Calculated properties

Calculations on NaSrHfNbO$_6$ in F-43m with DFT-r2SCAN yield a cell volume (Z = 4) of 524.1 Å³.

Calculations on NiMn(SeO$_3$)$_2$ in P2$_1$/c with r2SCAN+U yield a cell volume V of 234.4 Å³ and a number of atoms in the cell of 20.